formula  symmetry  theory  vibrational free energy (50 K) [meV/atom]  vibrational free energy (100 K) [meV/atom]  vibrational free energy (200 K) [meV/atom]  vibrational free energy (298 K) [meV/atom]  vibrational free energy (600 K) [meV/atom]  vibrational free energy (1000 K) [meV/atom]
CaSc2Te4  No. 10  r²SCAN+rVV10  24  18  -6  -42  -196  -459
Na3GaS3  No. 14  r²SCAN  32  28  9  -21  -155  -392